According to PBE+U, orthorhombic LaFeO3 in Pnma has a conventional cell volume (Z = 4) of 250.6 Å³.
At the DFT (LDA) level, VRh in Cmmm, orthorhombic shows a conventional cell volume of 103.1 Å³ and a number of formula units Z of 4.
At the DFT (r2SCAN) level, Sc4Nb5C4N5 in P-3m1, trigonal shows a conventional cell volume (Z = 1) of 201.8 Å³ and a volume per atom of 11.21 Å³.
According to DFT (r2SCAN), KCd4As3 in P4/mmm has a conventional cell volume (Z = 1) of 212.6 Å³.
According to r2SCAN+SOC, ordered Mg0.25Cd0.75Te in Amm2, orthorhombic has a conventional cell volume of 558.1 Å³ and a number of atoms in the cell of 16.
According to r2SCAN+rVV10, Mo2TiS3Se3 in P3m1 has a conventional cell volume of 175.8 Å³ and a number of atoms in the cell of 9.
At the DFT-PBEsol level, ordered Mg0.125Cd0.875Te in P3m1, trigonal shows a conventional cell volume of 545.4 Å³ and a number of atoms in the cell of 16.
At the DFT-PBE level, Ba2BiNbO6 in Amm2, orthorhombic shows a conventional cell volume of 351.9 Å³ and a number of atoms in the cell of 20.
According to rVV10, MgTiIrZn in F-43m, cubic has a conventional cell volume of 249.7 Å³, a number of atoms in the cell of 16 and a volume per atom of 15.61 Å³.
According to DFT (r2SCAN), Sc2Al2SiC3O2 in P3m1, trigonal has a conventional cell volume of 113.7 Å³, a number of atoms in the cell of 10 and a volume per atom of 11.37 Å³.
At the DFT-PBE level, HgCdTe2 in F-43m, cubic shows a conventional cell volume of 2323 Å³ and a number of formula units Z of 16.
According to DFT-PBE, In3AlSb3As in Pmmm has a conventional cell volume of 211.5 Å³ and a number of atoms in the cell of 8.
According to SevenNet-0 (machine-learned potential), Ca2Sc2O5 in P4/mmm, tetragonal has a conventional cell volume (Z = 1) of 124.9 Å³.
According to rev-vdW-DF2, ScB5As6 in Amm2, orthorhombic has a conventional cell volume of 386.3 Å³, a number of formula units Z of 2 and a volume per atom of 16.10 Å³.
At the DFT-PBEsol level, In2PAs in Fdd2, orthorhombic shows a conventional cell volume of 856.2 Å³ and a number of formula units Z of 8.
According to DFT (r2SCAN), Co2Ni4B in P4/mbm, tetragonal has a conventional cell volume (Z = 4) of 277.2 Å³.
According to r2SCAN+D3(BJ), MoSeTe in R3m has a conventional cell volume (hexagonal axes) of 205.0 Å³ and a number of formula units Z of 3.
According to hybrid DFT (HSE06), Hf3Ti2NbCoSb2 in Amm2, orthorhombic has a conventional cell volume of 340.0 Å³, a number of formula units Z of 2 and a volume per atom of 18.89 Å³.
At the PET-OMat-S (machine-learned potential) level, CaCr2In4 in I4/mmm, tetragonal (remark: not the ground state) shows a conventional cell volume (14 atoms) of 291.4 Å³.
According to HSE03, Al2Ga2As3Sb in Amm2, orthorhombic has a conventional cell volume of 391.5 Å³, a number of formula units Z of 2 and a volume per atom of 24.47 Å³.
According to PET-OMat-S (machine-learned potential), AgCrSe2 (silver chromium diselenide) in R3m, rhombohedral has a conventional cell volume (hexagonal axes) of 258.8 Å³, a number of atoms in the cell of 12 and a volume per atom of 21.57 Å³.
According to PBE+D3, Ba2HgS5 in Pnma has a conventional cell volume (Z = 4) of 865.6 Å³.
According to DFT (r2SCAN), VCo3 in I4/mmm, tetragonal (remark: doubtful) has a conventional cell volume of 89.17 Å³, a number of formula units Z of 2 and a volume per atom of 11.15 Å³.
According to PET-OMAD-S (machine-learned potential), GaAl4As4Sb in Imm2 has a conventional cell volume (20 atoms) of 480.8 Å³.
According to SevenNet-l3i5 (machine-learned potential), BaSrRu2O6 in Amm2, orthorhombic has a conventional cell volume of 262.3 Å³ and a number of formula units Z of 2.
At the rev-vdW-DF2 level, SnCd3Se3Te in P4mm, tetragonal shows a conventional cell volume of 203.7 Å³, a number of formula units Z of 1 and a volume per atom of 25.46 Å³.
At the DFT (r2SCAN) level, PbGeTe6 in P4/mmm, tetragonal shows a conventional cell volume (Z = 1) of 254.8 Å³ and a volume per atom of 31.85 Å³.
At the WC level, Sc2Zr3N4 in P-3m1, trigonal shows a conventional cell volume of 116.3 Å³ and a number of formula units Z of 1.
According to DFT-PBEsol, ordered Cu4Sn0.5Si0.5 in P4/m, tetragonal has a conventional cell volume (10 atoms) of 123.7 Å³.
According to DFT (r2SCAN), Cu3Zr5Te12 in P-3m1, trigonal has a conventional cell volume (20 atoms) of 599.4 Å³.
At the PBEsol+D3(BJ) level, nitratine (NaNO3) in R-3c shows a conventional cell volume (hexagonal axes) of 359.4 Å³ and a number of atoms in the cell of 30.
At the DFT-PBEsol level, Mo2N in P63/mmc shows a conventional cell volume of 70.79 Å³ and a number of formula units Z of 2.